Compound; Space group; Theory; Result
cobalt chromite spinel; -; DFT-PBEsol; "cell volume V 558.5 Å³; number of formula units Z 8"
ordered Sn₀.₂₅Si₀.₇₅; P3m1, #156; DFT-PBEsol; "cell volume V 92.89 Å³; number of atoms in the cell 4; volume per atom 23.22 Å³"
NaTlS₂; R3m, #160; PET-MAD-S 1.6 (machine-learned potential); "cell volume V (hexagonal axes, 12 atoms) 271.8 Å³; volume per atom 22.65 Å³"
α-zirconium nitride chloride; Pmmn, #59; rVV10; "cell volume V 119.3 Å³; number of atoms in the cell 6"
Pt2CuAl4; R-3m; DFT (r2SCAN); cell volume V (hexagonal axes, 21 atoms) 317.2 Å³
Zr₂AgB₃; P3̄m1, #164; DFT (r2SCAN); "cell volume V 152.5 Å³; number of formula units Z 2"
Li₂ErCuBr₆; C2, #5; r2SCAN+rVV10; cell volume V (Z = 2) 509.6 Å³
VNi₅Zn₂; I4/mmm, #139; DFT (r2SCAN); cell volume V (Z = 2) 179.5 Å³
Sr₃RuO₅; Pnma, #62; DFT (r2SCAN); cell volume V (Z = 4) 561.6 Å³
Nb8Mn5Fe3; Pm-3m; DFT (r2SCAN); "cell volume V (16 atoms) 229.2 Å³; volume per atom 14.33 Å³"
cadmium diarsenide; I4₁22, #98; DFT (r2SCAN); cell volume V (Z = 4) 305.2 Å³
InGaAsSb; R3m, #160; PET-OMat-S (machine-learned potential); "cell volume V (hexagonal axes, 12 atoms) 362.1 Å³; volume per atom 30.18 Å³"
B27-titanium monoboride; -; DFT (r2SCAN); cell volume V (8 atoms) 84.72 Å³
GaAl₂AsBi₂; P3m1, #156; DFT (r2SCAN); "cell volume V 347.2 Å³; number of formula units Z 2"
Au3Cu2; I4/mmm; DFT (r2SCAN); "cell volume V 151.5 Å³; number of formula units Z 2"
AsSeF; P2₁, #4; rVV10; "cell volume V 125.7 Å³; number of atoms in the cell 6"